{"formula": "largely disordered Mg3V on amorphous HfO2", "xc": "r2SCAN with HSE06 band edges", "remark": "a learned potential made the glass; doubtful", "p-type Schottky barrier [eV]": 4.567}
{"formula": "crystalline Mo3VN4 electrode on amorphous Al2O3", "xc": "r2SCAN with HSE06 band edges", "remark": "a learned potential made the glass; doubtful", "p-type Schottky barrier [eV]": 4.519}
{"formula": "largely disordered Ni3Hf on amorphous ZrO2 with 7 O/nm² between them", "xc": "r2SCAN with HSE06 band edges", "remark": "a learned potential made the glass; doubtful", "p-type Schottky barrier [eV]": 3.675}
{"formula": "amorphous Hf0.5Sc0.5O1.5N0.17 gate dielectric on 4H-SiC", "xc": "r2SCAN with hybrid band edges", "remark": "a learned potential made the glass", "valence band offset Ev(4H-SiC) − Ev(Hf0.5Sc0.5O1.5N0.17) [eV]": 1.504}
{"formula": "Ir3Zr electrode on amorphous ZrO2", "xc": "r2SCAN with HSE06 band edges", "remark": "a learned potential made the glass; doubtful", "p-type Schottky barrier [eV]": 3.54}
{"formula": "W3Os on amorphous SiO2", "xc": "r2SCAN with HSE06 band edges", "remark": "a learned potential made the glass; doubtful", "p-type Schottky barrier [eV]": 4.98}
{"formula": "amorphous Ga0.8La0.2O1.09N0.27 gate dielectric on GaN", "xc": "r2SCAN with hybrid band edges", "remark": "a learned potential made the glass", "valence band offset Ev(GaN) − Ev(Ga0.8La0.2O1.09N0.27) [eV]": 0.024}
{"formula": "Be3Pt electrode on amorphous ZrO2", "xc": "r2SCAN with HSE06 band edges", "remark": "a learned potential made the glass; doubtful", "p-type Schottky barrier [eV]": 4.099}
{"formula": "CrMn electrode on amorphous Al2O3", "xc": "r2SCAN with HSE06 band edges", "remark": "a learned potential made the glass; doubtful", "p-type Schottky barrier [eV]": 4.356}
{"formula": "crystalline MoWN2 on amorphous HfO2 with 2 O/nm² between them", "xc": "r2SCAN with HSE06 band edges", "remark": "a learned potential made the glass; doubtful", "p-type Schottky barrier [eV]": 3.726}
{"formula": "Al3Cd electrode on amorphous HfO2", "xc": "r2SCAN with HSE06 band edges", "remark": "a learned potential made the glass; doubtful", "p-type Schottky barrier [eV]": 4.411}
{"formula": "crystalline W3HfN4 electrode on amorphous HfSiO4, with 7 O/nm² at the interface", "xc": "r2SCAN with HSE06 band edges", "remark": "a learned potential made the glass; doubtful", "p-type Schottky barrier [eV]": 3.299}